Simulation summary

formula	space group	method	result
La6YAg5	Cmmm	r2SCAN	unscreened free-electron (Drude) plasma energy 2.32 eV; lowest principal unscreened plasma frequency 2.23 eV; energy of the lowest-lying plasmon 10.93 eV; quasi-static Q_LSPR (−ε_1/ε_2) at 633 nm 0.55; solar energy absorption of an opaque layer 37 %; luminous transmittance of a 10 nm thick film 34 %
Sr3Pd2Au2Sn4	Immm	r2SCAN	unscreened free-electron (Drude) plasma energy 3.71 eV; lowest principal unscreened plasma frequency 2.35 eV; energy of the lowest-lying plasmon 11.54 eV; quasi-static Q_LSPR (−ε_1/ε_2) at 633 nm 0.60; solar energy absorption of an opaque layer 44 %; luminous transmittance of a 10 nm thick film 47 %
V4W5Cr	P4/mmm	r2SCAN	unscreened free-electron (Drude) plasma energy 6.82 eV; lowest principal unscreened plasma frequency 6.19 eV; energy of the lowest-lying plasmon 12.19 eV; solar energy absorption of an opaque layer 36 %; luminous transmittance of a 10 nm thick film 17 %; width of the photon-energy range with hyperbolic dispersion 0.00 eV
Bi5Se5S2	C2/m	r²SCAN+rVV10	unscreened free-electron (Drude) plasma energy 2.80 eV; lowest principal unscreened plasma frequency 1.21 eV; energy of the lowest-lying plasmon 1.23 eV; extent of the optically clear region above the plasmon energy 0.00 eV; solar energy absorption of an opaque layer 55 %; luminous transmittance of a 10 nm thick film 20 %
Pd8PtIn2	C2/m	r2SCAN	unscreened free-electron (Drude) plasma energy 4.13 eV; lowest principal unscreened plasma frequency 3.55 eV; quasi-static Q_LSPR (−ε_1/ε_2) at 633 nm 0.52; solar energy absorption of an opaque layer 32 %; luminous transmittance of a 10 nm thick film 26 %; width of the photon-energy range with hyperbolic dispersion 0.00 eV
AgAuZn	Imm2	r2SCAN	unscreened free-electron (Drude) plasma energy 8.75 eV; lowest principal unscreened plasma frequency 8.20 eV; quasi-static Q_LSPR (−ε_1/ε_2) at 633 nm 3.2; solar energy absorption of an opaque layer 17 %; luminous transmittance of a 10 nm thick film 43 %; width of the photon-energy range with hyperbolic dispersion 0.00 eV
YAgSn2	P4/mmm	r2SCAN	unscreened free-electron (Drude) plasma energy 5.76 eV; lowest principal unscreened plasma frequency 5.58 eV; energy of the lowest-lying plasmon 13.14 eV; quasi-static Q_LSPR (−ε_1/ε_2) at 633 nm 0.65; solar energy absorption of an opaque layer 31 %; luminous transmittance of a 10 nm thick film 25 %
Sr2MgAg3	Fmmm	r2SCAN	unscreened free-electron (Drude) plasma energy 5.04 eV; lowest principal unscreened plasma frequency 4.27 eV; energy of the lowest-lying plasmon 4.21 eV; extent of the optically clear region above the plasmon energy 0.00 eV; quasi-static Q_LSPR (−ε_1/ε_2) at 633 nm 1.1; solar energy absorption of an opaque layer 28 %
Ta3C	R-3m	r2SCAN	unscreened free-electron (Drude) plasma energy 4.14 eV; lowest principal unscreened plasma frequency 2.94 eV; solar energy absorption of an opaque layer 43 %; luminous transmittance of a 10 nm thick film 25 %; width of the photon-energy range with hyperbolic dispersion 0.00 eV
CaLaNi	Cmcm	r2SCAN	unscreened free-electron (Drude) plasma energy 3.35 eV; lowest principal unscreened plasma frequency 2.70 eV; energy of the lowest-lying plasmon 9.96 eV; quasi-static Q_LSPR (−ε_1/ε_2) at 633 nm 0.50; solar energy absorption of an opaque layer 40 %; luminous transmittance of a 10 nm thick film 36 %
Pd2ZnIn	P4/mmm	r2SCAN	unscreened free-electron (Drude) plasma energy 7.20 eV; lowest principal unscreened plasma frequency 6.91 eV; energy of the lowest-lying plasmon 11.45 eV; quasi-static Q_LSPR (−ε_1/ε_2) at 633 nm 0.81; solar energy absorption of an opaque layer 29 %; luminous transmittance of a 10 nm thick film 50 %
Sr2AgAu4Si3	P-4m2	r2SCAN	unscreened free-electron (Drude) plasma energy 4.72 eV; lowest principal unscreened plasma frequency 4.12 eV; energy of the lowest-lying plasmon 12.73 eV; quasi-static Q_LSPR (−ε_1/ε_2) at 633 nm 0.22; solar energy absorption of an opaque layer 40 %; luminous transmittance of a 10 nm thick film 28 %
FeNi	C2/m	r2SCAN	unscreened free-electron (Drude) plasma energy 6.53 eV; lowest principal unscreened plasma frequency 6.08 eV; energy of the lowest-lying plasmon 13.80 eV; quasi-static Q_LSPR (−ε_1/ε_2) at 633 nm 0.19; solar energy absorption of an opaque layer 35 %; luminous transmittance of a 10 nm thick film 19 %
Sc2Ru2In	Immm	r2SCAN	unscreened free-electron (Drude) plasma energy 3.91 eV; lowest principal unscreened plasma frequency 3.50 eV; energy of the lowest-lying plasmon 14.11 eV; quasi-static Q_LSPR (−ε_1/ε_2) at 633 nm 0.06; solar energy absorption of an opaque layer 42 %; luminous transmittance of a 10 nm thick film 21 %
Y3Al4Sn2	C2/m	r2SCAN	unscreened free-electron (Drude) plasma energy 3.63 eV; lowest principal unscreened plasma frequency 3.02 eV; energy of the lowest-lying plasmon 13.92 eV; solar energy absorption of an opaque layer 45 %; luminous transmittance of a 10 nm thick film 20 %; width of the photon-energy range with hyperbolic dispersion 0.00 eV
Mg2Rh3Bi	P-3m1	r2SCAN	unscreened free-electron (Drude) plasma energy 3.53 eV; lowest principal unscreened plasma frequency 3.35 eV; energy of the lowest-lying plasmon 17.22 eV; solar energy absorption of an opaque layer 45 %; luminous transmittance of a 10 nm thick film 22 %; width of the photon-energy range with hyperbolic dispersion 0.00 eV
ScAuZn	Immm	r2SCAN	unscreened free-electron (Drude) plasma energy 4.70 eV; lowest principal unscreened plasma frequency 4.15 eV; energy of the lowest-lying plasmon 12.15 eV; quasi-static Q_LSPR (−ε_1/ε_2) at 633 nm 0.33; solar energy absorption of an opaque layer 40 %; luminous transmittance of a 10 nm thick film 33 %
In2Bi	Fmmm	r²SCAN+rVV10	unscreened free-electron (Drude) plasma energy 8.27 eV; lowest principal unscreened plasma frequency 7.35 eV; energy of the lowest-lying plasmon 11.43 eV; quasi-static Q_LSPR (−ε_1/ε_2) at 633 nm 0.86; solar energy absorption of an opaque layer 19 %; luminous transmittance of a 10 nm thick film 9 %
La2Pt4B	P2_1/m	r2SCAN	unscreened free-electron (Drude) plasma energy 3.43 eV; lowest principal unscreened plasma frequency 1.80 eV; energy of the lowest-lying plasmon 11.11 eV; solar energy absorption of an opaque layer 45 %; luminous transmittance of a 10 nm thick film 31 %; width of the photon-energy range with hyperbolic dispersion 0.00 eV
Mg3Au4	I4/mmm	r2SCAN	unscreened free-electron (Drude) plasma energy 7.65 eV; lowest principal unscreened plasma frequency 7.47 eV; quasi-static Q_LSPR (−ε_1/ε_2) at 633 nm 1.8; solar energy absorption of an opaque layer 17 %; luminous transmittance of a 10 nm thick film 27 %; width of the photon-energy range with hyperbolic dispersion 0.00 eV
Y5Cu4Al	P4/mmm	r2SCAN	unscreened free-electron (Drude) plasma energy 3.91 eV; lowest principal unscreened plasma frequency 3.13 eV; energy of the lowest-lying plasmon 12.26 eV; quasi-static Q_LSPR (−ε_1/ε_2) at 633 nm 0.07; solar energy absorption of an opaque layer 43 %; luminous transmittance of a 10 nm thick film 36 %
Ta2PtAl3	R-3m	r2SCAN	unscreened free-electron (Drude) plasma energy 4.00 eV; lowest principal unscreened plasma frequency 3.88 eV; energy of the lowest-lying plasmon 20.20 eV; solar energy absorption of an opaque layer 44 %; luminous transmittance of a 10 nm thick film 20 %; width of the photon-energy range with hyperbolic dispersion 0.00 eV
Sm2Ni3Si5	Ibam	r2SCAN	unscreened free-electron (Drude) plasma energy 3.33 eV; lowest principal unscreened plasma frequency 2.60 eV; energy of the lowest-lying plasmon 17.29 eV; solar energy absorption of an opaque layer 45 %; luminous transmittance of a 10 nm thick film 25 %; width of the photon-energy range with hyperbolic dispersion 0.00 eV
La2YGaC	P4/mmm	r2SCAN	unscreened free-electron (Drude) plasma energy 1.72 eV; lowest principal unscreened plasma frequency 1.66 eV; energy of the lowest-lying plasmon 7.67 eV; solar energy absorption of an opaque layer 50 %; luminous transmittance of a 10 nm thick film 27 %; width of the photon-energy range with hyperbolic dispersion 0.00 eV